Computed values

When TaVO5 in Pm, #6 is calculated with MACE-MPA-0 (machine-learned potential), the unit cell volume is 92.45 Å³ and the number of formula units Z is 1. We ran HSE on Ba5Te3SSe in Cm, #8 and found that its unit cell volume is 798.6 Å³ and its number of formula units Z is 2. We ran GGA-PBEsol on Cs2Se in Fdd2, #43 and found that its unit cell volume (24 atoms) is 1103 Å³. We ran WC on LaPt2Si2 in P4/nmm, #129 and found that its unit cell volume (10 atoms) is 181.7 Å³. We ran r²SCAN on LuNi2B2 in I4/mmm, #139 and found that its unit cell volume is 107.2 Å³ and its number of atoms in the cell is 10. We ran r²SCAN on Y2NiRh4B4 in Fmmm and found that its unit cell volume is 570.2 Å³ and its number of atoms in the cell is 44. When Sb2SSe2 in C2/m is calculated with rev-vdW-DF2, the unit cell volume is 260.9 Å³ and the number of atoms in the cell is 10. We ran MACE-MPA-0 (machine-learned potential) on Pb2CdSnTe4 in R3m, #160 and found that its unit cell volume (hexagonal axes) is 791.9 Å³, its number of formula units Z is 3 and its volume per atom is 33.00 Å³. When GaAl6NAs6 in Cm, #8 is calculated with r²SCAN, the unit cell volume (Z = 2) is 575.4 Å³. When Ga2B2As3Sb in Cm, #8 is calculated with GGA-PBEsol, the unit cell volume (Z = 2) is 301.9 Å³. We ran GGA-PBEsol on AgAuHgSiSeTe3 in P1, #1 and found that its unit cell volume (8 atoms) is 229.5 Å³ and its volume per atom is 28.69 Å³. When TiS2 in P63/mmc is calculated with rVV10, the unit cell volume is 118.0 Å³, the number of formula units Z is 2 and the volume per atom is 19.66 Å³. We ran r²SCAN on Au4GeBi2S in I4/mmm and found that its unit cell volume (16 atoms) is 345.1 Å³. When BiInS2 in P2_1/m, #11 is calculated with r²SCAN, the unit cell volume is 215.7 Å³ and the number of formula units Z is 2. When TaRu5 in P4/mmm is calculated with HSEsol+SOC, the unit cell volume is 82.80 Å³, the number of formula units Z is 1 and the volume per atom is 13.80 Å³. We ran GGA-PBE on TiC in P3m1, #156 and found that its unit cell volume (Z = 5) is 113.6 Å³.